formula & space group & method & remark & result & observed \\
\hline
niobium bismuth oxide glass (Nb$_{0.71}$Bi$_{0.29}$O$_{2.21}$) & - & r2SCAN+rVV10 & a learned potential made the glass & density ρ 5.54 g/cc & - \\
hafnium disulfide (HfS$_2$) & P-3m1, #164 & DFT-r2SCAN & - & density ρ 5.70 g/cc; formation energy with respect to competing phases -96 meV per atom; cohesive energy 5.89 eV per atom & density 6.03 g/cm³ (hexagonal, theoretical density) \\
Cd$_2$CaCl$_6$ & C2/m, #12 & DFT-r2SCAN & - & density ρ 3.26 g/cc; formation energy with respect to competing phases 14 meV per atom; cohesive energy 3.15 eV per atom & - \\
Mn$_4$Si$_7$ & P-4c2, #116 & DFT-PBEsol & - & density ρ 5.42 g/cc; formation energy with respect to competing phases -9 meV per atom & density 5.186 g/cm³ (tetragonal Mn4Si7 type) \\
zirconium aluminum oxide glass (Zr$_{0.54}$Al$_{0.46}$O$_{1.77}$) & - & r2SCAN+rVV10 & a learned potential made the glass & density ρ 4.572 g/cc; Young modulus 142.822 GPa; average cation CN 5.648; mean bond length ⟨d⟩ 2.011 Å; energy of formation ΔE$_f$ -3.468 eV per atom & - \\
SnAuNi & P6$_3$/mmc, #194 & DFT-r2SCAN & - & density ρ 12.13 g/cc; formation energy with respect to competing phases 343 meV per atom; cohesive energy 3.59 eV per atom; D(E$_F$) 0.54 per eV per atom & - \\
Zr-Co-Cu-Ni glass (30 at.% Co, 18 at.% Cu and 12 at.% Ni, balance Zr) & - & DFT-r2SCAN & a learned potential made the glass & density ρ 7.800 g/cc; mean coordination 12.16; mean bond length ⟨d⟩ 2.804 Å; energy of formation ΔE$_f$ -0.127 eV per atom & - \\
barium calcium iron oxide (BaCaFe4O7) & Cc & r2SCAN+U & - & density ρ 4.67 g/cc; formation energy with respect to competing phases 32 meV per atom & - \\
RhNb$_2$Hf$_2$ & I4/mmm, #139 & DFT-PBEsol & - & density ρ 12.04 g/cc; formation energy with respect to competing phases -21 meV per atom; D(E$_F$) 0.96 per eV per atom & - \\
Se-Sb-Ge glass (35 at.% Sb and 25 at.% Ge, balance Se) & - & r2SCAN+rVV10 & a learned potential made the glass & density ρ 5.26 g/cc & - \\
Mg$_{16}$Sr$_7$NaO$_{24}$ & Cm, #8 & PBE0 & - & density ρ 4.01 g/cc; formation energy with respect to competing phases 96 meV per atom & - \\
Nb$_3$Hf$_5$ & Pmmn, #59 & DFT-r2SCAN & - & density ρ 11.72 g/cc; formation energy with respect to competing phases 18 meV per atom; cohesive energy 6.37 eV per atom; D(E$_F$) 0.89 per eV per atom & - \\
Te-Ge-As glass (29 at.% Ge and 12 at.% As, balance Te) & - & r2SCAN+rVV10 & a learned potential made the glass & density ρ 5.36 g/cc & - \\
arsenopyrite-type RuSbS & - & r2SCAN+rVV10 & - & density ρ 7.70 g/cc; formation energy with respect to competing phases -36 meV per atom; cohesive energy 4.74 eV per atom & density 7.76 g/cm³ (arsenopyrite type, 298 K, X-ray density) \\
YAlO3 & R-3c & DFT-r2SCAN & - & density ρ 5.39 g/cc; cohesive energy 6.86 eV per atom & YAlO3 (perovskite, Pnma): density 5.37 g/cm³ (single crystal) \\
Nb6BiSb & Fmmm & DFT-r2SCAN & - & density ρ 9.43 g/cc; formation energy with respect to competing phases 263 meV per atom; cohesive energy 5.37 eV per atom; D(E$_F$) 0.85 per eV per atom & - \\
LiVHAs$_2$O$_8$ & Pc, #7 & r2SCAN+U & - & density ρ 3.79 g/cc; formation energy with respect to competing phases 39 meV per atom & - \\
thallium iron oxide (TlFeO2) & P2_1 & r2SCAN+rVV10 & - & density ρ 7.13 g/cc; formation energy with respect to competing phases 67 meV per atom; cohesive energy 4.55 eV per atom & - \\
Pd$_5$Mn & P-62m, #189 & DFT-r2SCAN & - & density ρ 10.83 g/cc; formation energy with respect to competing phases 30 meV per atom; cohesive energy 4.18 eV per atom; D(E$_F$) 0.76 per eV per atom & - \\
Th$_2$SbON & I-4m2, #119 & r2SCAN+rVV10 & - & density ρ 9.76 g/cc; formation energy with respect to competing phases -75 meV per atom; cohesive energy 7.13 eV per atom & Th2SbON ((Na0.25Bi0.75)2O2Cl type, I4/mmm): density 9.76 g/cm³ (oxygen saturated, X-ray density) \\
amorphous Hf41Zr35Al24 oxynitride with 10% N & - & r2SCAN+rVV10 & a learned potential made the glass & density ρ 6.798 g/cc; Young modulus 130.196 GPa; average cation CN 5.815; mean bond length ⟨d⟩ 2.064 Å; energy of formation ΔE$_f$ -3.348 eV per atom & - \\
Ti2W3N5 & Amm2 & DFT-r2SCAN & - & density ρ 12.08 g/cc; cohesive energy 6.75 eV per atom; D(E$_F$) 0.20 per eV per atom & - \\
Cu$_6$Ca$_5$O$_{12}$ & P2/c, #13 & r2SCAN+U & - & density ρ 4.58 g/cc; formation energy with respect to competing phases 2 meV per atom & - \\
ZnMgLi$_2$ & F-43m, #216 & DFT-r2SCAN & - & density ρ 2.50 g/cc; formation energy with respect to competing phases 15 meV per atom; cohesive energy 1.70 eV per atom; D(E$_F$) 0.35 per eV per atom & - \\